Computed values

| Formula | Symmetry | Method | Remark | Total moment μ_tot [μB per formula unit] |
|---|---|---|---|---|
| monoclinic manganese iron telluride (MnFeTe4) | P2/m, no. 10 | r2SCAN+rVV10 | - | 5.43 |
| hexagonal manganese telluride (MnTe) | P63/mmc, no. 194 | HSE06 | not the ground state | 4.55 |
| trigonal cesium rhenium fluoride (Cs2ReF6) | P-3m1, no. 164 | OFR2 | other calculations of this phase find no net moment | 3.00 |
| TiTaW3Cd | P4/nmm | PBEsol | - | 0.00 |
| tetragonal Cs2InCrI5Cl | I4mm, no. 107 | PBEsol | not the ground state | 3.0 |
| rhombohedral radium thorium fluoride (RaThF6) | R-3c, no. 167 | r2SCAN+rVV10 | - | 0.00 |
| monoclinic iron cobalt boride (FeCoB) | Cm, no. 8 | PBEsol | another spin order may be lower | 2.81 |
| orthorhombic vanadium tungsten oxide (VWO4) | Pbcn, no. 60 | r2SCAN+U | - | 3.0 |
| tetragonal samarium vanadium oxide (SmVO4) | I41/a, no. 88 | r²SCAN | 4f moments left out | 0.00 |
| GaCl | Cmcm | PBE | - | 0.00 |
| triclinic intermetallic CaNi10Zn19 | P-1, no. 2 | r²SCAN | - | 0.00 |
| monoclinic lanthanum copper fluoride (LaCu2F6) | C2/m, no. 12 | r2SCAN+D4 | - | 1.00 |
| tetragonal intermetallic EuMnAlIn2 | P4/mmm, no. 123 | HSE06 | another spin order may be lower | 9.32 |
| hexagonal potassium barium gold antimonide (K2BaAu3Sb3) | P63/mcm, no. 193 | r2SCAN+rVV10 | - | 0.00 |
| RbPbI3 | Pnma | r2SCAN+rVV10 | - | 0.00 |
| rhombohedral lithium calcium osmium oxide (LiCa3OsO6) | R-3c, no. 167 | SCAN | in its own antiferromagnetic order | 0.00 |
| Y5Zn2Al | I4/mcm | r²SCAN | - | 0.90 |
| monoclinic In7BSe20 | Cm, no. 8 | r2SCAN+rVV10 | - | 0.00 |
| CuAuI2 | I-42d | r2SCAN+D3 | - | 0.00 |
| tetragonal Ni8CAs | P4/mmm, no. 123 | r²SCAN | another spin order may be lower | 2.07 |
| trigonal Bi4Sb2Te3 | P-3m1, no. 164 | rev-vdW-DF2 | - | 0.00 |
| Co2Hg3Cd | Cmmm | PBE | - | 0.00 |
| D022 Mn3Ga | - | PBEsol | - | 1.61 |
| hexagonal lithium iron oxide (LiFeO2) | P6222, no. 180 | r2SCAN+U | - | 0.00 |